crystal  symmetry  functional  result
Re2Rb3OBr10  No. 139  r²SCAN+rVV10 shifted to the HSE06 gap  refractive index perpendicular to the c axis at 589 nm 2.27; refractive index at 589 nm for light polarized along c 2.99
Na3FeO3  P21/c  r²SCAN+U shifted to the HSE06 gap  index of refraction for b-polarized light (589 nm) 1.77; refractive index at 589 nm for light polarized nearly perpendicular to the ab plane 1.78; real part of the refractive index at 589 nm with the electric field 8° off the a axis 1.83
CaPb2B2O6  No. 12  r²SCAN shifted to the HSE06 gap  n at 589 nm along the indicatrix axis 15° from the crystallographic c axis 2.03; index of refraction for b-polarized light (589 nm) 2.17; real part of the refractive index at 589 nm with the electric field 19° off the a axis 2.29
C17H15ClCuN2O2  P-1  r²SCAN+rVV10 shifted to the HSE06 gap  real part of the refractive index at 589 nm with the electric field 26° off the a axis 1.58; n (λ = 589 nm, E at 37° to b) 1.99; n at 589 nm along the indicatrix axis 40° from the crystallographic c axis 2.13
C11H8Cl2N2OS  P-1  r²SCAN+rVV10 shifted to the HSE06 gap  real part of the refractive index at 589 nm with the electric field 22° off the a axis 1.75; n at 589 nm along the indicatrix axis 15° from the crystallographic c axis 1.83; n (λ = 589 nm, E at 23° to b) 2.04